Calculated properties

Crystal; Space group; Method; Remark; ΔH_f [eV/atom]
CaGeZn; P-62m; hybrid DFT (HSE06); doubtful: it includes the strain energy of another functional's geometry; -0.51
Al2MgSe4; I-42m; r2SCAN+rVV10; -; -1.13
GeMn5Si2; Cmcm; DFT (r2SCAN); -; -0.31
Al3FeSi2Y3; P-62m; DFT (r2SCAN); -; -0.65
Ag5Mn; Cmmm; AM05; doubtful: it includes the strain energy of another functional's geometry; 0.15
CuHfTaTe5; C2/m; r2SCAN+rVV10; -; -0.54
Ge2In3RhZr3; P-62m; DFT (PBEsol); -; -0.49
PdPtRuTi; Pmmm; AM05; -; -0.57